Simulation summary

compound; symmetry; case; functional; remark; result
tetragonal RhPt5Ge2; I422; -; r2SCAN meta-GGA; -; formation energy -0.30 eV/atom
a-ZrO2; -; H_O center, site-averaged, electron reservoir at the VBM and atomic reservoirs of H2 and O2 molecules; r2SCAN meta-GGA; "the same calculation in HSE06 failed its lab check; a learned potential made the glass"; "formation energy (charge +1) 1.63 eV; formation energy (charge 0) 5.37 eV; formation energy (charge -1) 9.18 eV"
monoclinic AgGaP2S6; C2; -; DFT-LDA; -; mean electron effective mass 0.30 m_e
monoclinic Ca4Cu3AuGa2; Cm; +2% (001) biaxial strain, out-of-plane dimension fixed; BEEF-vdW; -; calculated band gap 0.00 eV
Na2AgPaS4; P2/m; -; r2SCAN meta-GGA; -; mean electron effective mass 8.50 m_e
NdZnPO; R-3m; at 300 K; r2SCAN meta-GGA; -; "lattice thermal conductivity (a) 11 W/(m K); lattice thermal conductivity (b) 11 W/(m K); lattice thermal conductivity (c) 6.2 W/(m K)"
trigonal PdAuIn2; P-3m1; (0001) biaxial strain, ε = -1.5%; DFT-LDA; -; lowest optical phonon at the zone centre (negative if imaginary) 108.1 cm⁻¹
rhombohedral MgCN2; R-3m; (0001) biaxial strain, ε = -2%; HSE06 hybrid DFT; -; calculated band gap 4.91 eV